{"formula": "HfRh2Zn", "sg": "Immm", "xc": "DFT (PBEsol)", "cell volume V (8 atoms) [Å³]": 119.0}